compound, symmetry, case, method, outer atoms move out from slab middle (Ga) [Å]
tetragonal Al₂CaGa₂(112) surface, I4/mmm, Ga termination above CaAl₂, r²SCAN, -0.05